DFT results

C12H22ClNO4 (P2_1) / r2SCAN+rVV10 / quadrupole coupling size (Cl): 5.12 MHz / highest NQR line (Cl): 2.67 MHz
Cu4LaP3 (P4/mmm) / r²SCAN / quadrupole coupling size (Cu): 9.43 MHz / highest NQR line (Cu): 4.98 MHz
Rh4MnLa2As3 (P-4m2) / r²SCAN / quadrupole coupling size (Mn): 20.8 MHz / highest NQR line (Mn): 6.24 MHz
CuPt2Mn (P4/mmm) / r²SCAN / quadrupole coupling size (Cu): 7.99 MHz / highest NQR line (Cu): 4.02 MHz
InSr5Ge2 (I4/mcm) / r²SCAN / quadrupole coupling size (Ge): 51.7 MHz / highest NQR line (Ge): 8.48 MHz
PtLaBa (P-3m1) / r2SCAN+rVV10 / quadrupole coupling size (La): 18.6 MHz / highest NQR line (La): 3.99 MHz
UBi3K3Te8 (R-3m) / r2SCAN+rVV10 / quadrupole coupling size (Bi): 87.2 MHz / highest NQR line (Bi): 13.9 MHz
MnHf2B2 (P4/mbm) / r²SCAN / quadrupole coupling size (Mn): 24.7 MHz / highest NQR line (Mn): 7.42 MHz / field gradient Vzz (B): -0.21 ×10²¹ V/m² / field gradient's asymmetry (B): 0.20 / quadrupole coupling size (B): 0.207 MHz / highest NQR line (B): 0.104 MHz